Computed values

orthorhombic Li₂GeSiS₄ (space group Pmn2₁) by DFT-r2SCAN -> mean Bader charge (Li) 0.89 e, mean Bader charge (Ge) 0.92 e, mean Bader charge (Si) 2.68 e, mean Bader charge (S) -1.35 e
orthorhombic La₃Ge₃Si (space group Imm2) by DFT-r2SCAN -> mean Bader charge (La) 1.31 e, mean Bader charge (Ge) -1.07 e, mean Bader charge (Si) -0.72 e
monoclinic CuIrAsO₆ (space group C2/c) by r²SCAN+U -> mean Bader charge (Cu) 1.34 e, mean Bader charge (Ir) 2.06 e, mean Bader charge (As) 2.81 e, mean Bader charge (O) -1.03 e
tetragonal ordered Mg₀.₂₅Cd₀.₇₅Te (space group I-42m) by r²SCAN+rVV10 -> mean Bader charge (Mg) 1.60 e, mean Bader charge (Cd) 0.61 e, mean Bader charge (Te) -0.86 e
orthorhombic Zr₂TaRu₃ (space group Cmmm) by DFT-r2SCAN -> mean Bader charge (Zr) 1.55 e, mean Bader charge (Ta) 1.15 e, mean Bader charge (Ru) -1.41 e
orthorhombic SrZrSe₃ (strontium zirconium selenide) (space group Pnma) by r²SCAN+rVV10 -> mean Bader charge (Sr) 1.53 e, mean Bader charge (Zr) 2.05 e, mean Bader charge (Se) -1.19 e
rhombohedral Eu₃TaO₆ (space group R-3) by DFT-r2SCAN -> mean Bader charge (Eu) 1.77 e, mean Bader charge (Ta) 2.97 e, mean Bader charge (O) -1.38 e
Bi5Al2O12 (space group C2/m) by DFT-r2SCAN -> mean Bader charge (Bi) 2.14 e, mean Bader charge (Al) 2.58 e, mean Bader charge (O) -1.32 e
tetragonal SrRh₂SnSb (space group P4/nmm) by DFT-r2SCAN -> mean Bader charge (Sr) 1.42 e, mean Bader charge (Rh) -0.87 e, mean Bader charge (Sn) 0.21 e, mean Bader charge (Sb) 0.11 e
monoclinic RbSr₂SbCl₈ (space group P2/m) by r²SCAN+rVV10 -> mean Bader charge (Rb) 0.86 e, mean Bader charge (Sr) 1.64 e, mean Bader charge (Sb) 1.74 e, mean Bader charge (Cl) -0.74 e
monoclinic C₁₄H₁₈I₂N₂ (space group P2₁/c) by r²SCAN+rVV10 -> mean Bader charge (C) 0.19 e, mean Bader charge (H) 0.09 e, mean Bader charge (N) -1.34 e, mean Bader charge (I) -0.73 e
monoclinic Zr₅MoN₆ (space group C2/m) by DFT-r2SCAN -> mean Bader charge (Zr) 2.05 e, mean Bader charge (Mo) 1.17 e, mean Bader charge (N) -1.90 e